DFT results

C₃₂H₂₄N₂O₁₄Rh₂ (space group P1̄) was studied in r2SCAN+rVV10, where its energy above hull equals 377 meV/atom, its cohesive energy equals 5.13 eV/atom and its density equals 1.82 g/cm³. Within r2SCAN+rVV10, Na3Ce3ThS8 (space group R-3m) is found to have an energy above hull of 43 meV/atom, a cohesive energy of 5.24 eV/atom, a density of 4.14 g/cm³ and a formation energy with spin-orbit coupling of -2.083 eV/atom. Ba2MnNbO6 (space group I4/mmm) was studied in r2SCAN+U, where its energy above hull equals 1 meV/atom and its density equals 6.40 g/cm³. RbCmSe2 (space group R-3m) was studied in r2SCAN+rVV10, where its energy above hull equals 0.0 meV/atom, its cohesive energy equals 4.53 eV/atom, its density equals 6.48 g/cm³, its net moment equals 0.00 μB per formula unit and its formation energy with spin-orbit coupling equals -1.917 eV/atom. C₂₂H₁₈Cl₂N₂Pd (space group P1̄) was studied in r2SCAN+rVV10, where its energy above hull equals 206 meV/atom, its cohesive energy equals 5.13 eV/atom and its density equals 1.70 g/cm³. Within r2SCAN+rVV10, Na3SrEu2BiSb2 (space group Amm2) is found to have an energy above hull of 3 meV/atom, a cohesive energy of 2.99 eV/atom, a density of 5.44 g/cm³ and a formation energy with spin-orbit coupling of -0.950 eV/atom. CsPtHCl₆ (space group P1) was studied in r2SCAN+rVV10, where its energy above hull equals 55 meV/atom, its cohesive energy equals 2.96 eV/atom, its density equals 3.69 g/cm³ and its formation energy with spin-orbit coupling equals -1.066 eV/atom. Li₂Ni₂PtO₆ (space group C2/m) was studied in r2SCAN+U, where its energy above hull equals 47 meV/atom, its density equals 6.47 g/cm³ and its formation energy with spin-orbit coupling equals -1.296 eV/atom. Within r2SCAN, rorisite (CaClF) is found to have an energy above hull of 0.0 meV/atom, a cohesive energy of 4.94 eV/atom and a density of 3.06 g/cm³. C9H16BF4FeN5O3 (space group Cc) was studied in r2SCAN+rVV10, where its energy above hull equals 342 meV/atom, its cohesive energy equals 4.48 eV/atom and its density equals 1.72 g/cm³. CaCe₂Te₄ (space group I4̄2d) was studied in r2SCAN+rVV10, where its energy above hull equals 21 meV/atom, its cohesive energy equals 4.76 eV/atom, its density equals 6.28 g/cm³ and its formation energy with spin-orbit coupling equals -1.762 eV/atom. Cs2LaPuO6 (space group Fm-3m) was studied in r2SCAN+U, where its energy above hull equals 30 meV/atom and its density equals 6.94 g/cm³. KLiBi2F8 (space group P-1) was studied in r2SCAN, where its energy above hull equals 69 meV/atom, its cohesive energy equals 3.90 eV/atom, its density equals 5.58 g/cm³ and its formation energy with spin-orbit coupling equals -2.634 eV/atom. Within r2SCAN, Pb₂PtPuO₆ (space group C2/m) is found to have an energy above hull of 101 meV/atom, a cohesive energy of 4.85 eV/atom, a density of 10.49 g/cm³ and a formation energy with spin-orbit coupling of -1.674 eV/atom. C₇H₄F₂O₂ (space group P2₁/c) was studied in r2SCAN+rVV10, where its energy above hull equals 263 meV/atom, its cohesive energy equals 5.28 eV/atom and its density equals 1.77 g/cm³. ZnV₃O₈ (space group Iba2) was studied in r2SCAN+U, where its energy above hull equals 0.0 meV/atom and its density equals 3.89 g/cm³. Within r2SCAN+rVV10, C₄H₅LiO₂ (space group C2/c) is found to have an energy above hull of 129 meV/atom, a cohesive energy of 4.78 eV/atom and a density of 1.40 g/cm³. Within r2SCAN, Ba₃Nb₆Si₄O₂₆ (space group P6̄2m) is found to have an energy above hull of 0.0 meV/atom, a cohesive energy of 6.62 eV/atom and a density of 4.55 g/cm³. FrGaH₃ (space group C2/m) was studied in r2SCAN, where its energy above hull equals 0.0 meV/atom, its density equals 4.73 g/cm³ and its formation energy with spin-orbit coupling equals -0.267 eV/atom. C₁₆H₁₇NO₂S (space group P2₁) was studied in r2SCAN+rVV10, where its energy above hull equals 207 meV/atom, its cohesive energy equals 4.88 eV/atom and its density equals 1.38 g/cm³. BaCu(SO₄)₂ (space group P1̄) was studied in r2SCAN, where its energy above hull equals 28 meV/atom, its cohesive energy equals 4.69 eV/atom and its density equals 4.26 g/cm³. Within r2SCAN+rVV10, RbPu2SbS8 (space group Cm) is found to have an energy above hull of 0.0 meV/atom, a cohesive energy of 4.21 eV/atom, a density of 5.22 g/cm³ and a formation energy with spin-orbit coupling of -1.252 eV/atom. C₁₇H₁₁AuClN₅Pt (space group Cmc2₁) was studied in r2SCAN+rVV10, where its energy above hull equals 295 meV/atom, its cohesive energy equals 5.26 eV/atom, its density equals 2.86 g/cm³ and its formation energy with spin-orbit coupling equals 0.077 eV/atom. Within r2SCAN+rVV10, BaZrS₃ (space group C2/m) is found to have an energy above hull of 65 meV/atom, a cohesive energy of 5.59 eV/atom and a density of 4.22 g/cm³.